Computed values

Q: What does HSE06 give for Hf2NiS4 (space group Cm)?
A: The mass density is 6.767 g/cc, the average nearest-neighbor distance is 2.354 Å, the lattice parameter a is 13.22 Å, the b is 3.660 Å, the c is 6.254 Å and the interaxial angle β in the conventional cell is 118.1 °.

Task: estimate the r²SCAN result for Ba3GaN3HF (space group P-1).
Answer: mass density 5.48 g/cc, energy relative to competing phases 14 meV atom⁻¹ and cohesive energy (E_coh) 4.22 eV per atom

As measured, Ba4Ga8Ge15 (Pm-3n) has a density of 5.8 g/cm³ (X-ray density from lattice parameters).
Task: estimate the r²SCAN result for Ba4Ga8Ge15 (space group I-42m).
Answer: mass density 5.90 g/cc, energy relative to competing phases -40 meV atom⁻¹ and cohesive energy (E_coh) 3.70 eV per atom

Q: What does r²SCAN+D4 give for W2O3I4 (space group C2/m)?
A: The mass density is 6.37 g/cc, the energy relative to competing phases is 38 meV atom⁻¹ and the Fermi-level density of states is 0.34 per eV per atom.

Task: estimate the r²SCAN+rVV10 result for BiInTe3 (space group P2_1/m).
Answer: mass density 6.01 g/cc, energy relative to competing phases 109 meV atom⁻¹ and cohesive energy (E_coh) 2.78 eV per atom

Task: estimate the r²SCAN result for V4WMn (space group P2/m).
Answer: mass density 9.01 g/cc

In the lab, Zr5Ge3 (P63/mcm) shows a density of 7.29 g/cm³ (Mn5Si3 type, x-ray density).
Task: estimate the r²SCAN result for Zr5Ge3 (space group P6_3/mcm).
Answer: mass density 7.04 g/cc, energy relative to competing phases -13 meV atom⁻¹, cohesive energy (E_coh) 5.88 eV per atom and Fermi-level density of states 0.42 per eV per atom

Task: estimate the r²SCAN result for Nb3Cr2Ru (space group P4/mmm).
Answer: mass density 8.85 g/cc